Simulation summary

SrNi4Ge6 in I-42m | r²SCAN | reflectance (450 nm): 57 % | reflectance (550 nm): 56 % | reflectance (633 nm): 55 % | reflectance (650 nm): 55 %
Pd₅La₂Si in I4mm | r²SCAN | reflectance (450 nm): 41 % | reflectance (550 nm): 45 % | reflectance (633 nm): 54 % | reflectance (650 nm): 55 %
InZn₄Ag₃Sr₂ in P4̄m2 | r²SCAN | reflectance (450 nm): 68 % | reflectance (550 nm): 78 % | reflectance (633 nm): 79 % | reflectance (650 nm): 78 %
Al₃CuY₃Ge₂ in P6̄2m | r²SCAN | reflectance (450 nm): 55 % | reflectance (550 nm): 50 % | reflectance (633 nm): 57 % | reflectance (650 nm): 57 %
SnZnLa₃ in C2/m | r²SCAN | reflectance (450 nm): 56 % | reflectance (550 nm): 58 % | reflectance (633 nm): 57 % | reflectance (650 nm): 58 %
In₅NiSr in P4/mmm | r²SCAN | reflectance (450 nm): 70 % | reflectance (550 nm): 71 % | reflectance (633 nm): 70 % | reflectance (650 nm): 69 %
Fe₅Zr in P6/mmm | r²SCAN | reflectance (450 nm): 51 % | reflectance (550 nm): 56 % | reflectance (633 nm): 60 % | reflectance (650 nm): 60 %
Sc₂La in P3̄m1 | r²SCAN | reflectance (450 nm): 66 % | reflectance (550 nm): 65 % | reflectance (633 nm): 66 % | reflectance (650 nm): 66 %